First-principles data

Rh2Pd3Pt2 (C2/m, #12) was studied in r2SCAN, where its T_C equals 626 K, its magnetic transition temperature (MFA) equals 855 K, its θ_CW equals 719 K and its width of the magnon spectrum equals 1030 meV.
Within r2SCAN, NbP3O9 (Cc, #9) is found to have a T_C of 6.7 K, a magnetic transition temperature (MFA) of 11 K, a θ_CW of 11 K, a width of the magnon spectrum of 5.8 meV, a magnon stiffness constant D of 11 meV Å² and an exchange stiffness constant A_ex of 0.05 pJ/m.